Calculated properties

## MgZn7O8 [P3m1], N on O's site, site 1b at 1/3 2/3 0.88
r2SCAN with HSE06 band edges results
remark: further charges may be stable
unpaired electron count at charge 0: 1
unpaired electron count at charge -1: 0.00

## Pd2Ag2Al [#139], under +3% shear between [100] and [001]
r2SCAN results
minimum optical phonon frequency ω_min at the Γ point (imaginary modes negative): 78.25 cm⁻¹